Task: estimate the DFT (PBE) result for La₂GeSiO₇ (space group No. 8).
Answer: volume of the conventional unit cell 342.6 Å³ and number of formula units Z 2

Task: estimate the r2SCAN+rVV10 result for KLaPt₂O₆ (space group No. 149).
Answer: unit-cell volume 173.4 Å³, number of formula units Z 1 and volume per atom 17.34 Å³

Task: estimate the SevenNet-l3i5 (machine-learned potential) result for Al₂TaNbO₈ (space group No. 8).
Answer: cell volume (24 atoms) 296.5 Å³

Q: What does r2SCAN+rVV10 give for CuNi₂Te₂ (space group No. 25)?
A: The volume of the unit cell (5 atoms) is 87.00 Å³ and the volume per atom is 17.40 Å³.

Q: What does SevenNet-0 (machine-learned potential) give for Mo₃TaCo₁₂ (space group No. 166)?
A: The conventional cell volume (hexagonal axes, 48 atoms) is 564.6 Å³.

Task: estimate the DFT (PBE) result for YNb₉ (space group No. 129).
Answer: conventional cell volume (Z = 2) 388.0 Å³ and volume per atom 19.40 Å³

Q: What does DFT (r2SCAN) give for Nb₆BC₃ (space group No. 38)?
A: The unit cell volume (20 atoms) is 244.5 Å³ and the volume per atom is 12.23 Å³.

Q: What does DFT (r2SCAN) give for Ni4CoPdSe8 (space group F-43m)?
A: The cell volume is 1033 Å³ and the number of atoms in the cell is 56.

Task: estimate the r2SCAN+rVV10 result for Cd₅TeSe₄ (space group No. 160).
Answer: unit cell volume (hexagonal axes, 30 atoms) 886.8 Å³

Task: estimate the DFT (LDA) result for β-mercury(II) sulfide.
Answer: conventional cell volume 197.5 Å³ and number of atoms in the cell 8

Task: estimate the DFT (PBEsol) result for niobium(III) nitride (space group No. 225).
Answer: unit cell volume 83.54 Å³ and number of atoms in the cell 8

Task: estimate the hybrid DFT (HSE06) result for ZrRu₅Si₄ (space group No. 123).
Answer: volume of the unit cell (Z = 1) 131.4 Å³ and volume per atom 13.14 Å³

Task: estimate the r2SCAN+rVV10 result for cerium monosilicide (space group No. 62).
Answer: unit-cell volume 193.0 Å³ and number of atoms in the cell 8

Q: What does DFT (PBEsol) give for TiNbWC₃ (space group No. 156)?
A: The unit-cell volume (6 atoms) is 62.18 Å³ and the volume per atom is 10.36 Å³.

Q: What does r2SCAN+SOC give for TiMo₂Al₂ (space group No. 127)?
A: The unit cell volume is 154.6 Å³ and the number of formula units Z is 2.

Task: estimate the r2SCAN+D4 result for Ac4Ir2Cl (space group R-3m).
Answer: unit-cell volume (hexagonal axes) 714.0 Å³ and number of atoms in the cell 21

Task: estimate the r2SCAN+rVV10 result for Y₄AuTe₃ (space group No. 221).
Answer: cell volume (Z = 1) 226.4 Å³

Task: estimate the DFT (PBE) result for Ti₂CuGa (space group No. 123).
Answer: volume of the unit cell (Z = 1) 60.12 Å³

Task: estimate the r2SCAN+rVV10 result for C₁₂H₇FeNO₃S₃ (space group No. 4).
Answer: conventional cell volume 677.7 Å³, number of atoms in the cell 54 and volume per atom 12.55 Å³

Q: What does DFT (PBEsol) give for Ni₆AuCu₂Sn₃ (space group No. 71)?
A: The unit-cell volume is 319.5 Å³ and the number of formula units Z is 2.

Q: What does DFT (LDA) give for Cd₂ZnSe₂Te (space group No. 156)?
A: The unit cell volume (Z = 1) is 162.2 Å³ and the volume per atom is 27.03 Å³.

Task: estimate the mBEEF result for AgAlO2 (space group Pna21).
Answer: volume of the unit cell (Z = 4) 207.6 Å³

Task: estimate the optPBE-vdW result for Y₃ZnAl₂ (space group No. 123).
Answer: unit-cell volume 140.3 Å³ and number of atoms in the cell 6

Q: What does DFT (r2SCAN) give for Sr₂CuCoN₂ (space group No. 47)?
A: The unit cell volume (Z = 1) is 102.7 Å³ and the volume per atom is 17.11 Å³.

Task: estimate the DFT (r2SCAN) result for α-AlF3 (space group R-3c).
Answer: unit cell volume (hexagonal axes) 259.7 Å³ and number of atoms in the cell 24

Q: What does HSEsol give for LiCuCdSiSe₄ (space group No. 82)?
A: The unit cell volume (16 atoms) is 359.8 Å³.

Q: What does DFT (LDA) give for Y₃Au₂ (space group No. 127)?
A: The cell volume V (Z = 2) is 235.9 Å³.

Q: What does DFT (PBEsol) give for AgCuCdGeSe₄ (space group No. 82)?
A: The unit-cell volume is 385.3 Å³ and the number of formula units Z is 2.

Task: estimate the hybrid DFT (HSE06) result for Sr₂Mg₂HfScPt₄ (space group No. 21).
Answer: unit cell volume 451.8 Å³ and number of atoms in the cell 20

Task: estimate the SevenNet-l3i5 (machine-learned potential) result for Sc₃RhAl₃Si₂ (space group No. 189).
Answer: volume of the unit cell (Z = 1) 154.2 Å³

Q: What does SevenNet-l3i5 (machine-learned potential) give for TiAg₅ (space group No. 65)?
A: The unit cell volume (Z = 2) is 214.1 Å³.

Q: What does hybrid DFT (HSE06) give for Mg₆TiO₈ (space group No. 12)?
A: The unit cell volume (150 atoms) is 1484 Å³ and the volume per atom is 9.890 Å³.